DFT results

DFT (r2SCAN) predicts that CsGe9K3 [I4mm] has a calculated band gap of 1.4 eV.
DFT (r2SCAN) gives Nb2Rh2Ta7 [P-1] a calculated band gap of 0.0 eV.
hybrid DFT (HSE06) predicts that BaHfS3 [R-3] has a calculated band gap of 3.5 eV.
hybrid DFT (HSE06) gives C16H12BrNO3 [P-1] a calculated band gap of 3.4 eV.
hybrid DFT (HSE06) predicts that F2O6S2Zn [P-3] has a calculated band gap of 7.4 eV.
r2SCANh gives BrSSb [Pnma] a calculated band gap of 2.6 eV. In experiments on it, the optical gap is 2.2 eV (approximate, light absorption).
DFT (PBEsol) gives GaBAs2 [P-4m2] (at 9 GPa) a calculated band gap of 0.1 eV.
MS-PBEl predicts that InPd6Sb [I4/mmm] has a calculated band gap of 0.0 eV.
DD-r2SCANH with spin-orbit coupling gives As2CaO6 [P-31m] a calculated band gap of 7.3 eV.
hybrid DFT (HSE06) predicts that CaO6V2Y [Pc] has a calculated band gap of 1.9 eV.
vdW-DF3-opt2 predicts that CuFeSe2 [P-42m] has a calculated band gap of 0.2 eV.
DFT (PBEsol) predicts that Cu3HfTi [P4mm] (1 + 1 superlattice) has a calculated band gap of 0.0 eV.
B3PW91 predicts that YAlO3 [R-3c] (+2.4% biaxial strain in the (0001) plane, other dimensions held) has a calculated band gap of 6.8 eV.
hybrid DFT (HSE06) predicts that a BaSe4TiZn(100) slab [P4/nbm] (8.1 Å film) has a calculated band gap of 2.8 eV.
evGW0@r2SCAN gives a free-standing 2D crystal of Ge4SSe2Te [Pm] (1 layer) a calculated band gap of 2.5 eV.
hybrid DFT (HSE06) predicts that Zr3In2Al [P4/mmm] has a calculated band gap of 0.0 eV.